DFT results

Q: What does BLYP give for NaYTe<sub>4</sub>O<sub>10</sub> (space group P4<sub>2</sub>/nbc, tetragonal)?
A: The unit cell volume (64 atoms) is 1187 Å³ and the volume per atom is 18.55 Å³.

Task: estimate the SCAN result for NaNbN2 (space group R-3m).
Answer: unit cell volume (hexagonal axes) 142.1 Å³ and number of formula units Z 3

Q: What does optB86b-vdW give for Cs<sub>5</sub>TlTe<sub>2</sub>S (space group Pm, monoclinic)?
A: The unit cell volume (Z = 1) is 395.6 Å³.

Task: estimate the r2SCAN result for CsLi5Sb2 (space group R-3m).
Answer: unit cell volume (hexagonal axes) 585.8 Å³ and number of formula units Z 3

Q: What does CHGNet 0.3.0 (machine-learned potential) give for LaNd<sub>3</sub>Zr<sub>4</sub>O<sub>14</sub> (space group R-3m, rhombohedral)?
A: The unit cell volume (hexagonal axes) is 949.9 Å³ and the number of atoms in the cell is 66.

Q: What does PBEsol give for lutetium titanate (space group C2/m, monoclinic)?
A: The unit cell volume is 309.0 Å³, the number of atoms in the cell is 22 and the volume per atom is 14.05 Å³.

Q: What does AM05 give for Pb<sub>2</sub>Hg<sub>2</sub>ZnTe<sub>5</sub> (space group I-4m2, tetragonal)?
A: The unit cell volume (Z = 2) is 770.5 Å³.

Q: What does PBEsol give for K2EuGeSe5 (space group P21/c)?
A: The unit cell volume is 1015 Å³ and the number of formula units Z is 4.